Simulation summary

Task: estimate the MACE-MPA-0+D3(BJ) (machine-learned potential) result for rhombohedral ordered MgSe₀.₅Te₀.₅ (space group R3̄m).
Answer: unit-cell volume (hexagonal axes) 269.7 Å³, number of atoms in the cell 12 and volume per atom 22.47 Å³

Q: What does DFT-HSE06 give for trigonal NaSrRhF₆ (space group P312)?
A: The unit-cell volume (Z = 1) is 137.5 Å³ and the volume per atom is 15.28 Å³.

Task: estimate the r2SCAN+rVV10 result for CrTaS4 (space group P2/m).
Answer: unit-cell volume (6 atoms) 119.2 Å³

Task: estimate the DFT-PBEsol result for tetragonal Sr₂BiI (space group P4/mmm).
Answer: unit-cell volume 151.5 Å³ and number of formula units Z 1

Task: estimate the DFT-PBE result for tetragonal ordered Hf₀.₅Ti₀.₅O₂ (space group P4/mmm).
Answer: unit-cell volume (6 atoms) 60.82 Å³

Q: What does DFT-r2SCAN give for cubic Mn₂RhPd (space group Fm3̄m)?
A: The unit-cell volume is 232.0 Å³ and the number of formula units Z is 4.

Q: What does PET-OMAD-S (machine-learned potential) give for YTlSeTe (space group P-6m2)?
A: The unit-cell volume is 242.2 Å³ and the number of formula units Z is 2.

Task: estimate the DFT-r2SCAN result for MgPd2Cu (space group P4/mmm).
Answer: unit-cell volume (Z = 1) 57.22 Å³ and volume per atom 14.30 Å³

Q: What does HISS give for cubic Ag₄Cu₄Bi₃Sb (space group P4̄3m)?
A: The unit-cell volume is 249.2 Å³ and the number of atoms in the cell is 12.

Task: estimate the DFT-r2SCAN result for TiRh3Ir8 (space group P-3m1).
Answer: unit-cell volume (Z = 1) 169.3 Å³

Task: estimate the DFT-HSE06 result for orthorhombic SrSnSSe (space group Pmm2).
Answer: unit-cell volume 113.8 Å³, number of atoms in the cell 4 and volume per atom 28.44 Å³

Q: What does SevenNet-l3i5 (machine-learned potential) give for anatase hafnia?
A: The unit-cell volume is 169.9 Å³, the number of formula units Z is 4 and the volume per atom is 14.16 Å³.

Q: What does DFT-PBEsol give for orthorhombic ordered In₀.₆Al₀.₄As₀.₆Sb₀.₄ (space group Imm2)?
A: The unit-cell volume is 568.5 Å³ and the number of atoms in the cell is 20.

Q: What does DFT-PBEsol give for cubic Laves phase HfNi₂?
A: The unit-cell volume (24 atoms) is 318.0 Å³.

Q: What does r2SCAN+rVV10 give for orthorhombic VMnIrNi (space group Pmmm) (remark: doubtful)?
A: The unit-cell volume (4 atoms) is 50.50 Å³.

Q: What does DFT-r2SCAN give for rock-salt zirconium mononitride?
A: The unit-cell volume (8 atoms) is 96.53 Å³.

Q: What does r2SCAN+rVV10 give for cubic Al₈As₇N (space group F4̄3m)?
A: The unit-cell volume (Z = 4) is 1329 Å³.

Task: estimate the AM05 result for tetragonal PbTe₂ (space group I4/mcm).
Answer: unit-cell volume (Z = 4) 396.8 Å³ and volume per atom 33.06 Å³

Task: estimate the DFT-r2SCAN result for orthorhombic In₃Ga₂P₃Sb₂ (space group F222).
Answer: unit-cell volume 1076 Å³ and number of formula units Z 4

Task: estimate the r2SCAN+SOC result for tetragonal Nb₈Pb (space group I4/mmm).
Answer: unit-cell volume 337.1 Å³, number of formula units Z 2 and volume per atom 18.73 Å³

Task: estimate the DFT-PBEsol result for tetragonal AgPbSeF (space group P4/nmm).
Answer: unit-cell volume 156.4 Å³ and number of atoms in the cell 8

Q: What does DFT-r2SCAN give for monoclinic CaAs₂Se₄ (space group P2₁/c)?
A: The unit-cell volume (14 atoms) is 393.4 Å³.

Q: What does PET-OMat-S (machine-learned potential) give for monoclinic LiGe₂P₃ (space group Cc)?
A: The unit-cell volume is 498.2 Å³ and the number of formula units Z is 4.

Q: What does SevenNet-0 (machine-learned potential) give for orthorhombic BaSrZn₂O₄ (space group Amm2)?
A: The unit-cell volume is 244.3 Å³ and the number of formula units Z is 2.